Computed values

When the iron cobalt beryllium silicide FeCo2Be3Si2 (P4/mmm, No. 123) is calculated with r2SCAN, the cell volume V (8 atoms) is 74.88 Å³.
We ran r2SCAN on Sr3Ga2N4 (Pnna) and found that its cell volume V (36 atoms) is 581.4 Å³.
We ran PBEsol on the barium strontium tin selenide BaSrSn2Se6 (Imm2, No. 44) and found that its cell volume V (20 atoms) is 569.4 Å³.
We ran LDA on HfTiNi (Pnma) and found that its cell volume V (Z = 4) is 185.8 Å³.
We ran LAK on CeAl2 (Fd-3m) and found that its cell volume V is 526.3 Å³ and its number of atoms in the cell is 24.
When MnGa2O4 (C2/m) is calculated with PBEsol (remark: not the ground state), the cell volume V (Z = 2) is 150.1 Å³.
When intermetallic HfRuRhGa (F-43m, No. 216) is calculated with rev-vdW-DF2, the cell volume V is 242.6 Å³, the number of formula units Z is 4 and the volume per atom is 15.16 Å³.
We ran PBEsol on As4 In6 N1 P1 (Pmm2, No. 25) and found that its cell volume V (12 atoms) is 302.3 Å³.
When Po2 S3 (Pnma, No. 62) is calculated with r2SCAN+rVV10, the cell volume V is 571.0 Å³, the number of formula units Z is 4 and the volume per atom is 28.55 Å³.
When the indium gallium nitride InGa2N3 (Pmn21, No. 31) is calculated with HSE06, the cell volume V (Z = 2) is 151.7 Å³ and the volume per atom is 12.64 Å³.
We ran r2SCAN+U on the rubidium lanthanum fluoride RbLaF4 (R-3m, No. 166) and found that its cell volume V (hexagonal axes) is 343.3 Å³ and its number of atoms in the cell is 18.
When NbWCo2 (R3m) is calculated with r2SCAN, the cell volume V (hexagonal axes) is 2111 Å³ and the number of formula units Z is 39.
We ran r2SCANh on Ca7 Mg1 O48 Pd8 Te8 (P-3, No. 147) and found that its cell volume V is 907.2 Å³ and its number of formula units Z is 1.
We ran r2SCAN+rVV10 on BaSn2I6 (R-3m) and found that its cell volume V (hexagonal axes, 27 atoms) is 1187 Å³.
We ran r2SCAN on the barium molybdenum oxide Ba3MoO6 (C2/m, No. 12) and found that its cell volume V (Z = 2) is 337.5 Å³ and its volume per atom is 16.87 Å³.
We ran r2SCAN on the lanthanum aluminum germanide LaAlGe2 (Cmcm, No. 63) and found that its cell volume V (Z = 4) is 360.2 Å³.